With r²SCAN, we obtain for Ta$_{2}$Zr$_{6}$BaSb$_{4}$S$_{24}$ (No. 162) a magnetic moment of 0.00 μB per formula unit. Calculations on Mo$_{2}$Sc (No. 194) with r²SCAN yield a total magnetic moment per formula unit of 0.00 μ_B.